DFT results

FeTiO3 (Cmcm) was studied in r2SCAN+U shifted to the HSE06 gap, where its refractive index at 589 nm (along a) equals 1.96, its refractive index at 589 nm (along b) equals 2.08 and its refractive index at 589 nm (along c) equals 1.97. Experiment gives FeTiO3 (ilmenite, R-3) a refractive index of 2.7 (at 589 nm, in the basal plane). MnCrTiO$_{6}$ (P4$_{2}$nm) was studied in r2SCAN+U, where its volume equals 10 Å³ per atom. HfZrAgAu (P4mm) was studied in r2SCAN, where its elastic constant (C11) equals 182 GPa, its elastic constant (C12) equals 109 GPa, its elastic constant (C13) equals 109 GPa, its elastic constant (C33) equals 183 GPa, its elastic constant (C44) equals 78.5 GPa and its elastic constant (C66) equals 82.5 GPa. ErReO$_{5}$ (C222$_{1}$) was studied in PBE0 (remark: 4f levels left out), where its calculated least direct gap equals 3.93 eV.